Calculated properties

Within r2SCAN, orthorhombic TiTa₃Pt₈ [Amm2] is found to have a volume of the unit cell of 382.8 Å³, a number of formula units Z of 2 and a volume per atom of 15.95 Å³.
trigonal SrMgP₂Se₆ [P3̄1c] was studied in HSEsol, where its volume of the unit cell equals 533.8 Å³ and its number of atoms in the cell equals 20.
Within HSE06, Mg2CuAlSe4 [I-42m] is found to have a volume of the unit cell of 386.2 Å³ and a number of formula units Z of 2.
monoclinic GdSbO₄ [P2/c] was studied in r2SCAN, where its volume of the unit cell equals 155.0 Å³ and its number of atoms in the cell equals 12.
cubic Ta₃Se [Pm3̄n] was studied in HSE06, where its volume of the unit cell equals 136.8 Å³ and its number of formula units Z equals 2.
cubic Cd₄Te₃Se [P4̄3m] was studied in LDA, where its volume of the unit cell equals 252.9 Å³ and its number of formula units Z equals 1.
Within GFN1-xTB (tight binding), trigonal WSSe [P3̄m1] is found to have a volume of the unit cell of 107.7 Å³ and a number of formula units Z of 2.
Within r2SCAN+rVV10, triclinic Ba(PF₆)₂ (barium hexafluorophosphate) [P1̄] is found to have a volume of the unit cell (30 atoms) of 383.4 Å³.
Within r2SCAN, orthorhombic In₄GaAsSb₄ [Imm2] is found to have a volume of the unit cell (20 atoms) of 651.1 Å³.
Li4Cd2SnGeS8 [Pm] was studied in PBEsol, where its volume of the unit cell equals 345.9 Å³, its number of formula units Z equals 1 and its volume per atom equals 21.62 Å³.
rhombohedral TlSnBr₃ [R3̄] was studied in LDA (remark: doubtful: it relaxed to a cell whose proportions differ from the given one's by over 8%), where its volume of the unit cell (hexagonal axes, Z = 6) equals 1033 Å³.
Within r2SCAN, rhombohedral In₂PSb [R3m] is found to have a volume of the unit cell (hexagonal axes) of 727.6 Å³ and a number of formula units Z of 6.
Within PBEsol, orthorhombic Hf₄Tl₂Sn [Cmmm] is found to have a volume of the unit cell (14 atoms) of 301.8 Å³.
Within r2SCAN+rVV10, triclinic Re₂TeSe₂S [P1̄] is found to have a volume of the unit cell of 259.6 Å³ and a number of formula units Z of 2.
Within SCAN+rVV10, cubic LiMgZrAu [F4̄3m] is found to have a volume of the unit cell of 277.9 Å³, a number of atoms in the cell of 16 and a volume per atom of 17.37 Å³.
Pb4SSeTe2 [P-1] was studied in MACE-MPA-0 (machine-learned potential), where its volume of the unit cell (8 atoms) equals 256.1 Å³.